Computed values

Task: estimate the PET-OMAD-S+D3(BJ) (machine-learned potential) result for Cd3MgSe6Zn2 [#156].
Answer: cell volume V (12 atoms) 300.3 Å³

Q: What does PET-OMat-S (machine-learned potential) give for BiBr5Sr4 [#12]?
A: The volume of the unit cell (20 atoms) is 816.7 Å³ and the volume per atom is 40.84 Å³.

Task: estimate the DFT-PBE result for F2Zn [#225].
Answer: unit-cell volume (12 atoms) 130.7 Å³

Q: What does MACE-MPA-0 (machine-learned potential) give for löllingite (As2Fe)?
A: The unit-cell volume is 89.31 Å³ and the number of atoms in the cell is 6.

Q: What does DFT-r2SCAN give for Ga2InO6Sc [#146]?
A: The volume of the unit cell (hexagonal axes) is 326.4 Å³, the number of formula units Z is 3 and the volume per atom is 10.88 Å³.

Q: What does r²SCAN+rVV10 give for AgAl3S5 [#1]?
A: The volume of the conventional unit cell (Z = 1) is 189.0 Å³.

Q: What does DFT-r2SCAN give for Ba2CuO2Se [#123]?
A: The cell volume (6 atoms) is 120.7 Å³.

Q: What does DFT-PBEsol give for Ag2Ga3 [#164]?
A: The unit cell volume is 91.56 Å³, the number of formula units Z is 1 and the volume per atom is 18.31 Å³.